Calculated properties

In<sub>5</sub>Al<sub>2</sub>Sb<sub>7</sub> (I-4m2, #119) / r²SCAN / volume of the conventional unit cell: 937.9 Å³ / number of atoms in the cell: 28
NaAuTeSe<sub>2</sub> (C2/c, #15) / PET-OMat-S+D3(BJ) (machine-learned potential) / volume of the conventional unit cell: 515.6 Å³ / number of formula units Z: 4
Ta3Co4Be8 (Fm-3m) / r²SCAN / volume of the conventional unit cell: 1246 Å³ / number of atoms in the cell: 120
boron subphosphide (R-3m, #166) / r²SCAN / volume of the conventional unit cell (hexagonal axes): 366.2 Å³ / number of formula units Z: 6